Computed values

Task: estimate the DFT (r2SCAN) result for LaRhIr [Imma, no. 74].
Answer: real part ε1 of the complex permittivity for 633 nm light -12 and imaginary dielectric function ε2(633 nm) 27

Task: estimate the DFT (r2SCAN) result for the (110) facet of LiCuSi2B12 [C2/m, no. 12].
Answer: surface energy σ 2.19 J/m²

Task: estimate the DFT (r2SCAN) result for LaRh2Zn9 [I41/amd, no. 141].
Answer: density of states at the Fermi level 0.42 per eV per atom

Task: estimate the DFT (r2SCAN) result for Ba2SrZn3 [P4/mmm].
Answer: NN Sr–Zn separation 3.38 angstrom and NN Ba–Zn separation 3.51 angstrom

Task: estimate the DFT (r2SCAN) result for Sr4CaZn [P4/mmm, no. 123].
Answer: volume 44.5 Å3/atom

Task: estimate the DFT (r2SCAN) result for Sc3As2 [Pnma, no. 62].
Answer: one-dimensional rms displacement of Sc atoms at 0 K 0.046 angstrom and one-dimensional rms displacement of As atoms at 0 K 0.040 angstrom

Task: estimate the hybrid DFT (HSE06) result for Fe2In3 [P-3m1, no. 164].
Answer: E_f 0.12 eV per atom

Task: estimate the r²SCAN+SOC result for conduction electrons in Sr3ZnTa2O9 [P-3m1, no. 164].
Answer: thermopower S with 1e+18 carriers/cm³ at 600 K -597 μV K⁻¹, thermopower S with 1e+19 carriers/cm³ at 600 K -401 μV K⁻¹, thermopower S with 1e+20 carriers/cm³ at 600 K -223 μV K⁻¹ and thermopower S with 1e+21 carriers/cm³ at 600 K -114 μV K⁻¹

Task: estimate the r²SCAN+rVV10 result for CsMnAs [P4/nmm].
Answer: F_vib(50 K) 22 meV per atom, F_vib(100 K) 15 meV per atom, F_vib(200 K) -11 meV per atom, F_vib(298 K) -49 meV per atom, F_vib(600 K) -208 meV per atom and F_vib(1000 K) -480 meV per atom

Q: What does DFT (r2SCAN) give for MnOsAl4 [P4/mmm, no. 123]?
A: The max. atomic moment is 2.95 Bohr magnetons, the net magnetization is 0.00 T, the absolute value of the spin polarization at EF is 0.00 % and the energy change from FM to the most stable non-FM ordering is -25 meV per magnetic atom.

Task: estimate the DFT (r2SCAN) result for CaPdGe [P21/c, no. 14].
Answer: lowest optical phonon frequency at Γ (imaginary shown as negative) 60.26 cm^-1

Task: estimate the DFT (r2SCAN) result for Fr3NaCd2F9 [P-3m1, no. 164].
Answer: density of states at the Fermi level 0.24 per eV per atom

Task: estimate the r²SCAN+rVV10 result for CsK3Na2As2 [P3m1, no. 156].
Answer: E_f -0.50 eV per atom

Task: estimate the DFT-PBEsol result for BeCd4SSe4 [R3m, no. 160].
Answer: calculated lowest direct band-gap energy E_dir 0.756 eV

Task: estimate the DFT (r2SCAN) result for VMoGaC [P63mc, no. 186].
Answer: density of states at the Fermi level 0.43 per eV per atom

Task: estimate the r²SCAN+rVV10 result for Sr3ScAs3 [Pnma].
Answer: modulus of rigidity (G) 24.6 GPa, Young's modulus 62.1 GPa, Poisson coefficient 0.26, calculated density 4.29 g/cc, bulk modulus of elasticity 42.8 GPa and Ranganathan–Ostoja-Starzewski anisotropy index 0.23

Q: What does DFT (r2SCAN) give for Sr5Zn4Ga [P4/mmm, no. 123]?
A: The real part ε1 of the complex permittivity for 633 nm light is -7.8 and the imaginary dielectric function ε2(633 nm) is 13.

Task: estimate the PET-OMat-S (machine-learned potential) result for the (100) facet of LaRhNiP2 [P4/nmm, no. 129] (10.2 Å film).
Answer: surface energy σ 1.02 J/m²

Task: estimate the hybrid DFT (HSE06) result for As substituting for Te (site 3 of 3) in a sheet of Sb4STe5 (1 in 10).
Answer: E_vac − EF 4.94 eV

Q: What does DFT (r2SCAN) give for the (100) facet of MgLa2Co2 [C2/m, no. 12] (8.7 Å film)?
A: The electronic density of states near the Fermi level (within about 0.2 eV) is 0.744 states/eV per atom.

Task: estimate the DFT (r2SCAN) result for Sr20Ta8O39 [P1].
Answer: Ta 5d PDOS per atom integrated over occupied states 2.5, occupied Ta 5d band centre relative to EF -7.23 eV, O 2p PDOS per atom integrated over occupied states 5.1 and occupied O 2p band centre relative to EF -5.93 eV

Q: What does hybrid DFT (HSE06) give for TiMoN [P4/nmm, no. 129] (on the lattice of HfMoN)?
A: The electronic density of states near the Fermi level (within about 0.2 eV) is 0.446 states/eV per atom.

Task: estimate the r²SCAN with HSE06 band edges result for Dy replacing Ge in Ge(SO3)2 [P21/c] (remark: further charges may be stable; 4f levels left out).
Answer: (0/+) charge transition level above the VBM 1.32 eV, (0/+) charge transition level below the CBM 3.75 eV, (-/0) charge transition level above the VBM 2.30 eV and (-/0) charge transition level below the CBM 2.77 eV

Q: What does DFT (r2SCAN) give for CsPO3 [Pnma, no. 62]?
A: The electron m* (∥ c) is 0.43 m0, the electron effective mass along the a axis is 0.49 m0 and the electron effective mass along b is 0.53 m0.